{"compound": "chalcopyrite copper gallium ditelluride", "method": "GGA-PBE", "volume of the conventional unit cell [Å³]": 451.5, "number of atoms in the cell": 16, "volume per atom [Å³]": 28.22}
{"compound": "HfSiO4", "space_group": "P63mc", "method": "PBEsol+U", "unit-cell volume [Å³]": 275.6, "number of formula units Z": 2}
{"compound": "FeCuO3", "space_group": "R-3, #148", "method": "HSE", "conventional cell volume (hexagonal axes, Z = 6) [Å³]": 290.4}
{"compound": "GaAlIn3PAs4", "space_group": "C2, #5", "method": "GGA-PBEsol", "unit cell volume [Å³]": 1014, "number of formula units Z": 4, "volume per atom [Å³]": 25.36}
{"compound": "rubidium calcium trifluoride", "space_group": "Pm-3m, #221", "method": "r²SCAN", "unit-cell volume (5 atoms) [Å³]": 88.10}
{"compound": "α-NiS", "space_group": "P63/mmc", "method": "GGA-PBEsol", "conventional cell volume (Z = 2) [Å³]": 51.00}
{"compound": "CuNiCo4", "space_group": "P-6, #174", "method": "r²SCAN", "cell volume [Å³]": 64.80, "number of atoms in the cell": 6}
{"compound": "SrCd3S4", "space_group": "P4/mmm", "method": "PET-OMAD-S (machine-learned potential)", "cell volume [Å³]": 172.4, "number of formula units Z": 1, "volume per atom [Å³]": 21.55}
{"compound": "CuSe2Br", "space_group": "P2_1/c, #14", "method": "HSE06+D3", "conventional cell volume [Å³]": 373.0, "number of atoms in the cell": 16}
{"compound": "InPd2Ti2", "space_group": "P4/mbm, #127", "method": "r²SCAN", "unit-cell volume [Å³]": 169.2, "number of formula units Z": 2}
{"compound": "In4AsSb2P", "space_group": "Pm, #6", "method": "GGA-PBE", "cell volume [Å³]": 257.4, "number of formula units Z": 1}
{"compound": "HgIn2Te4", "space_group": "I-42m", "method": "GGA-PBEsol", "cell volume (Z = 2) [Å³]": 479.0}
{"compound": "Pb2W", "space_group": "P6_222, #180", "method": "EAM (force field)", "unit cell volume [Å³]": 233.5, "number of atoms in the cell": 9}
{"compound": "NiP3O9", "space_group": "P1, #1", "method": "r²SCAN", "cell volume (13 atoms) [Å³]": 194.1, "volume per atom [Å³]": 14.93}
{"compound": "Zn2CdMgSi2O8", "space_group": "Pm, #6", "method": "SevenNet-0+D3(BJ) (machine-learned potential)", "unit cell volume [Å³]": 133.7, "number of formula units Z": 1}
{"compound": "Sn2In2Pt15Th", "space_group": "P4/mmm, #123", "method": "r²SCAN", "unit cell volume [Å³]": 335.0, "number of formula units Z": 1, "volume per atom [Å³]": 16.75}